Simulation summary

zinc oxide, Cl atom occupying an O lattice site adjacent to an Al atom occupying a Zn lattice site (Cl_O–Al_Zn) by HSE06 hybrid DFT → binding energy (positive if they attract) (Fermi level at the valence band's top) -0.90 eV, binding energy (positive if they attract) (Fermi level at mid-gap) -0.90 eV, binding energy (positive if they attract) (Fermi level at the conduction band's bottom) -0.90 eV, binding energy (positive if they attract) (between neutral defects) -0.90 eV
silicon, interstitial Li atom adjacent to Au on a lattice site (Li_i–Au_Si) by r2SCAN meta-GGA → binding energy (positive if they attract) (Au_Si(0) + Li_i(+1) → Au_Si–Li_i(+1)) 0.32 eV, binding energy (positive if they attract) (Au_Si(-1) + Li_i(+1) → Au_Si–Li_i(0)) 0.73 eV
monoclinic hafnia, Zr atom occupying a Hf lattice site adjacent to a Ba atom occupying a Hf lattice site (Zr_Hf–Ba_Hf) by PBE0 → binding energy (positive if they attract) (Ba_Hf(-2) + Zr_Hf(0) → Ba_Hf–Zr_Hf(-2)) 0.04 eV
monoclinic zirconium dioxide (P21/c), Ga atom occupying a Zr lattice site adjacent to a C atom occupying an O lattice site (Ga_Zr–C_O) by PBE0 → binding energy (positive if they attract) (C_O(+3) + Ga_Zr(-1) → C_O–Ga_Zr(+2)) 2.49 eV, binding energy (positive if they attract) (C_O(+2) + Ga_Zr(-1) → C_O–Ga_Zr(+1)) 2.36 eV, binding energy (positive if they attract) (C_O(-2) + Ga_Zr(-1) → C_O–Ga_Zr(-3)) 0.28 eV
ordered Hf0.5Zr0.5O2 (Pc), Ta atom occupying a Hf lattice site adjacent to a F atom occupying an O lattice site (Ta_Hf–F_O), an ordered alloy by HSE06 hybrid DFT → binding energy (positive if they attract) (F_O(+1) + Ta_Hf(+1) → F_O–Ta_Hf(+2)) -0.25 eV, binding energy (positive if they attract) (F_O(+1) + Ta_Hf(0) → F_O–Ta_Hf(+1)) -0.04 eV
α-quartz SiO2 (P3221), Hf on Si's site next to interstitial Na by HSE06 hybrid DFT → binding energy (positive if they attract) (Hf_Si(0) + Na_i(+1) → Hf_Si–Na_i(+1)) 0.21 eV
hexagonal boron nitride, interstitial H atom adjacent to a C atom occupying a N lattice site (H_i–C_N) by r2SCAN meta-GGA (remark: C_N–H_i(-2) is lower with its parts further apart) → binding energy (positive if they attract) (C_N(-1) + H_i(-1) → C_N–H_i(-2)) -0.73 eV
4H-SiC (P63mc), Ge on Si's site next to P on Si's site by HSE06 hybrid DFT → binding energy (positive if they attract) (Fermi level at the valence band's top) 0.03 eV, binding energy (positive if they attract) (Fermi level at mid-gap) 0.03 eV, binding energy (positive if they attract) (Fermi level at the conduction band's bottom) 0.03 eV, binding energy (positive if they attract) (between neutral defects) 0.03 eV
gallium arsenide, Te atom occupying an As lattice site adjacent to a C atom occupying an As lattice site (Te_As–C_As) by r2SCAN meta-GGA → binding energy (positive if they attract) (C_As(-1) + Te_As(+1) → C_As–Te_As(0)) 0.34 eV
wurtzite GaN (P63mc), S on N's site next to interstitial H by r2SCAN meta-GGA → binding energy (positive if they attract) (S_N(+1) + H_i(+1) → S_N–H_i(+2)) -0.47 eV, binding energy (positive if they attract) (S_N(+1) + H_i(-1) → S_N–H_i(0)) 0.79 eV
rutile tin dioxide (P42/mnm), Zn atom occupying a Sn lattice site adjacent to a Ga atom occupying a Sn lattice site (Zn_Sn–Ga_Sn) by HSE06 hybrid DFT → binding energy (positive if they attract) (Fermi level at the conduction band's bottom) -0.72 eV
carbon (Fd-3m), Al on a lattice site adjacent to Al on a lattice site (Al_C–Al_C) by r2SCAN meta-GGA → binding energy (positive if they attract) (Al_C(0) + Al_C(+1) → Al_C–Al_C(+1)) 2.85 eV, binding energy (positive if they attract) (Al_C(0) + Al_C(0) → Al_C–Al_C(0)) 2.51 eV, binding energy (positive if they attract) (Al_C(-1) + Al_C(0) → Al_C–Al_C(-1)) -0.27 eV, binding energy (positive if they attract) (Al_C(-1) + Al_C(-1) → Al_C–Al_C(-2)) -3.73 eV